| compound | space group | system | theory | remark | result | expt. |
|---|---|---|---|---|---|---|
| Co2CuGe2 | Pmma | - | r²SCAN | - | shear modulus μ 92 GPa; elastic modulus (E) 235 GPa | - |
| TlVO₃ | Pbcm | - | r²SCAN | - | enthalpy of formation -2.10 eV atom⁻¹ | - |
| LiNi₂Br₆ | C2/m | - | r2SCAN+U+rVV10 | - | Ni–Br nearest-neighbor distance 2.48 Å; Li–Br nearest-neighbor distance 2.61 Å | - |
| BiScO₄ | Cmmm | - | r²SCAN | - | vib. free energy (50 K) 64 meV atom⁻¹; vib. free energy (100 K) 63 meV atom⁻¹; vib. free energy (200 K) 54 meV atom⁻¹; vib. free energy (298 K) 37 meV atom⁻¹; vib. free energy (600 K) -50 meV atom⁻¹; vib. free energy (1000 K) -221 meV atom⁻¹ | - |
| YAgSe₂ | C2/m | -3% biaxial strain in the (100) plane | SCAN+rVV10 | - | hole effective mass (harmonic mean over directions) 0.370 mₑ | - |
| Mn₆AlGe | P4/mmm | - | GGA-PBEsol | - | electronic mean free path λ at T = 300 K weighted by contribution to the current 1.8 nm; transport spin polarization P (majority minus minority) 21 % | - |
| Co(ClO4)2 | R-3 | - | r2SCAN+rVV10 shifted to the HSE06 gap | - | RI at 589 nm (polarization ⊥ c) 1.64; refractive index at 589 nm for light polarized along c 1.65 | refractive index = 1.5 (at 589 nm) |
| Ba₂₄Zr₅ReO₃₆ | P3̄ | - | r²SCAN | - | shear modulus μ 39 GPa; elastic modulus (E) 101 GPa | - |
| BaAgBSe₃ | C2/m | - | r2SCAN and r2SCAN+rVV10 | has imaginary modes | high-frequency dielectric constant 6.23; ionic permittivity 7.70; index of refraction 2.50; linear birefringence 0.369; optical reflectivity at photon energies below Eg 0.183; αe 23.1 Å³ per formula unit | - |
| Si₃₃N₃₄H₃₃ glass (at.%, 2.210 g/cc) | - | - | r²SCAN | a learned potential made the glass | static dielectric constant 6.023 | - |
| LaNiPdSi2 | I-4m2 | - | r²SCAN | - | occupation n_4d per Pd atom 9.2; DOS-weighted average of E − EF over occupied Pd 4d states -3.97 eV; occupation n_3p per Si atom 3.0; DOS-weighted average of E − EF over occupied Si 3p states -3.24 eV | - |
| Er on top of AlGaN₂(0001̄) | - | - | r2SCAN with HSE06 band edges | this method failed its lab check; 4f levels left out | n-type barrier height 0.74 eV; p-type barrier height 3.44 eV | - |